Computed values

compound  symmetry  case  functional  result
Al9Fe2  P2_1/c, monoclinic  (111) surface plane, terminated by Al over Al and 2 Al  DFT-r2SCAN  m_loc of the uppermost Fe sites 2.36 Bohr magnetons
cesium tribromocuprate(II) (CsCuBr3)  C222_1, orthorhombic  (011) surface plane, terminated by Br over Cu (out of CuBr), half a layer of Br, Br (out of CuBr) and Br  r²SCAN+rVV10  m_loc of the uppermost Cu sites 0.30 Bohr magnetons
Rh3Mg2Te  P-3m1, trigonal  (10-10) surface plane, terminated by half a layer of RhTe over MgRh  DFT-r2SCAN  m_loc of the uppermost Rh sites 0.11 Bohr magnetons
ReEuBa2O6  Fm-3m, cubic  (100) surface plane, terminated by half a layer of Ba over O  DFT-r2SCAN  m_loc of the uppermost Eu sites 6.30 Bohr magnetons; m_loc of the uppermost Re sites 0.45 Bohr magnetons
L10 PtNi  P4/mmm, tetragonal  (001) surface plane, terminated by half a layer of Ni over Pt  DFT-r2SCAN  m_loc of the uppermost Ni sites 1.11 Bohr magnetons; m_loc of the uppermost Pt sites 0.37 Bohr magnetons
ZrMn4Al8  I4/mmm  (110) surface, ending in half a plane of Mn over 2 Al  DFT-r2SCAN  m_loc of the uppermost Mn sites 3.82 Bohr magnetons; m_loc of the uppermost Zr sites 0.25 Bohr magnetons
CaNiC2O6  R-3, rhombohedral  (01-12) surface plane, terminated by C over O  r²SCAN+U  m_loc of the uppermost Ni sites 1.71 Bohr magnetons
charge-disproportionated calcium ferrate(IV)  -  (010) surface plane, terminated by 2 O over Ca  DFT-r2SCAN  m_loc of the uppermost Fe sites 2.79 Bohr magnetons